First-principles data

| formula | symmetry | case | theory | remark | result |
|---|---|---|---|---|---|
| amorphous hafnium lanthanum zirconium aluminum oxynitride (La/(Hf+La+Zr+Al) = 0.21, Zr/(Hf+La+Zr+Al) = 0.17, Al/(Hf+La+Zr+Al) = 0.13, N/(N+O) = 0.06) | - | - | r2SCAN+rVV10 | a learned potential made the glass | mean Born charge (Al) 2.91 e; mean Born charge (Hf) 4.83 e; mean Born charge (La) 4.25 e; mean Born charge (N) -3.06 e; mean Born charge (O) -2.47 e; mean Born charge (Zr) 4.92 e |
| orthorhombic Al7Ru2Pt5 | Cmmm, #65 | - | r2SCAN | - | volume 13.9 Å³/atom |
| rhombohedral AlGaNP | R3m, #160 | biaxial ε∥ = -0.5%, (0001) plane | r2SCAN | - | lowest optical phonon at the zone centre (negative if imaginary) 106.9 cm⁻¹ |
| cubic FeNa6H8 | Fm-3m, #225 | - | r2SCAN with spin–orbit coupling | - | valence split off energy 0.080 eV; valence spin splitting 0.00 meV; valence spin splitting coefficient α 0.00 eV Å; conduction spin splitting 0.00 meV; conduction spin splitting coefficient α 0.00 eV Å |
| Zr2TiO6 | P42/mnm | - | r2SCAN | - | static dielectric constant 78.3 |
| BaRh2Si2 | P21/c | - | r2SCAN | - | bulk modulus 111 GPa |
| tetragonal NiLaB4 | I4/mmm, #139 | - | r2SCAN | - | reflectance (450 nm) 40 %; reflectance (550 nm) 42 %; reflectance (633 nm) 46 %; reflectance (650 nm) 47 % |
| tetragonal GaPtSi | P4/nmm, #129 | - | r2SCAN | - | reflectance (450 nm) 41 %; reflectance (550 nm) 46 %; reflectance (633 nm) 62 %; reflectance (650 nm) 64 % |
| orthorhombic Ba4P2O | Cmce, #64 | - | r2SCAN+rVV10 | - | energy above hull 0.0 meV/atom; cohesive energy 4.41 eV/atom; density 4.74 g/cm³ |
| rhombohedral InTl2Br3 | R-3c, #167 | - | r2SCAN+rVV10 | - | field gradient Vzz (Br) 3.83 ×10²¹ V/m²; field gradient's asymmetry (Br) 0.21; quadrupole coupling size (Br) 28.6 MHz; highest NQR line (Br) 14.4 MHz |
| tetragonal RhZr2 | I4/mmm, #139 | - | r2SCAN | - | shear modulus 54.2 GPa; Young's modulus 144 GPa; Poisson ratio 0.33; density 8.20 g/cm³; hydrostatic bulk modulus 141 GPa; universal anisotropy index 0.09 |
| rhombohedral VPu3K3S8 | R-3m, #166 | - | HSE06 | - | calculated gap of one spin 3.40 eV |
| tetragonal Ni9Hf2As | P4/mmm, #123 | - | r2SCAN | - | plasma frequency 1.96 eV; rms Fermi velocity 2.38 ×10⁵ m/s; resistivity times mean free path 32.0 ×10⁻¹⁶ Ω m²; lowest plasma frequency 1.06 eV; highest plasma frequency 2.28 eV; resistivity times mean free path along best axis 23.6 ×10⁻¹⁶ Ω m² |
| ScTi9N9 | P-1 | (001) surface, ending in 2 Ti over 2 N | r2SCAN | - | work function 3.34 eV |
| monoclinic Al2Ba3S6 | C2/c, #15 | - | r2SCAN+rVV10 | - | distance to the next valence band 0.11 eV |
| cubic InPt4Pr | F-43m, #216 | - | r2SCAN | - | elastic constant (C11) 220 GPa; elastic constant (C12) 141 GPa; elastic constant (C44) 60.6 GPa |
| tetragonal In5NiLa | P4/mmm, #123 | - | r2SCAN | - | shear modulus 30.9 GPa; Young's modulus 80.2 GPa; Poisson ratio 0.30; density 7.72 g/cm³; hydrostatic bulk modulus 65.9 GPa; universal anisotropy index 0.48 |
| tetragonal RhV7 | I4/mmm, #139 | biaxial ε∥ = -2%, (001) plane | LAK | doubtful: the average over energy may be far from the value at the Fermi level itself, and can even change the other way | density of states within about 0.2 eV of the Fermi level 0.839 states/eV per atom |
| orthorhombic MoWC2 | Pmm2, #25 | - | r2SCAN | - | elastic constant (C11) 945 GPa; elastic constant (C12) 171 GPa; elastic constant (C13) 170 GPa; elastic constant (C22) 688 GPa; elastic constant (C23) 234 GPa; elastic constant (C33) 684 GPa |
| monoclinic MoTa2SeS5 | Cm, #8 | - | r2SCAN+rVV10 | - | plasma frequency 1.73 eV; rms Fermi velocity 2.29 ×10⁵ m/s; resistivity times mean free path 39.4 ×10⁻¹⁶ Ω m²; lowest plasma frequency 0.25 eV; highest plasma frequency 2.91 eV; resistivity times mean free path along best axis 14.0 ×10⁻¹⁶ Ω m² |
| tetragonal Sn2Pd5Y2 | P4/mmm, #123 | - | r2SCAN | - | unscreened plasma energy of free electrons 3.60 eV; least unscreened plasma energy over polarisations 2.77 eV; lowest plasmon 11.72 eV; plasmonic quality −ε1/ε2 at 633 nm 0.54; sunlight absorbed by an opaque piece 41 %; daylight through a 10 nm film 31 % |
| tetragonal IrY5S4 | I4/mmm, #139 | - | r2SCAN | metallic, and in good metals electrons carry most of the heat | bulk over shear modulus 1.85; longitudinal sound speed 5.22 km/s; transverse sound speed 2.93 km/s; mean sound speed 3.26 km/s; Debye temperature 347 K; minimum lattice thermal conductivity 0.79 W/(m K) |
| monoclinic InIr3La6 | P2_1/m, #11 | - | r2SCAN | - | field gradient Vzz (In) 12.5 ×10²¹ V/m²; field gradient's asymmetry (In) 0.74; quadrupole coupling size (In) 234 MHz; highest NQR line (In) 37.2 MHz |
| tetragonal CuCsF3 | I4/mcm, #140 | (100) surface plane, slab thickness = 9.7 Å | PET-MAD-S 1.6 (machine-learned potential) | - | surface energy 0.32 J/m2 |
| tetragonal Ni2TaSi2 | I4/mmm, #139 | lattice fixed to that of HfNi2Si2 | HSEsol | - | lowest optical phonon at the zone centre (negative if imaginary) 88.97 cm⁻¹ |
| Ti3Ga4 | I4/mmm | - | r2SCAN | - | elastic constant (C11) 211 GPa; elastic constant (C12) 100 GPa; elastic constant (C13) 73.8 GPa; elastic constant (C33) 177 GPa; elastic constant (C44) 62.9 GPa; elastic constant (C66) 122 GPa |
| Ca4As2Te | Fd-3m | at 600 K | r2SCAN+rVV10 | - | cubic forces at classical thermal displacements percent of harmonic 29; four phonon percent of heat carrying phonons scattering 10; tunnelling percent of conductivity 15 |
| Hg4Se3Te | R3m | +2% biaxial strain in the (0001) plane, other dimensions held | PBEsol | - | energy relative to the unstrained cell 7.888 meV/atom; mean in-plane stress, positive in tension 2.016 GPa |
| tetragonal Ag2SrBaS2F2 | P4mm, #99 | - | r2SCAN | - | elastic constant (C11) 112 GPa; elastic constant (C12) 33.8 GPa; elastic constant (C13) 46.0 GPa; elastic constant (C33) 77.8 GPa; elastic constant (C44) 31.7 GPa; elastic constant (C66) 24.6 GPa |
| tetragonal AgMoSi2 | P4/nmm, #129 | - | r2SCAN | - | formation energy -0.11 eV/atom |
| monoclinic CaHg3Cd3O7HCl | Cm, #8 | - | G0W0 with spin-orbit coupling | - | calculated band gap 2.15 eV |
| monoclinic VBa2RbF8 | P2/m, #10 | - | r2SCAN+U | - | volume 17.7 Å³/atom |